Computed values

Mo2Nb2S5Se3 (P3m1)
functional: PBE+D3(BJ)
cell volume: 226.1 Å³
number of formula units Z: 1

BrHg2I3 (Pmm2)
functional: r²SCAN+D3
cell volume (6 atoms): 232.9 Å³